Simulation summary

Formula, Space group, Functional, Result
Ag2HgSnS4, "I-42m, tetragonal", r2SCAN+rVV10, unit cell volume 389.0 Å³; number of atoms in the cell 16; volume per atom 24.31 Å³
ordered In0.75Ga0.25S, "Cm, monoclinic", PET-OMat-S+D3(BJ) (machine-learned potential), unit cell volume (16 atoms) 400.7 Å³